First-principles data

Formula; Symmetry; Functional; Remark; Total magnetic moment per formula unit [μB]
Fe₃Ni₄; R3; HSE06 hybrid DFT; another spin order may be lower; 12.45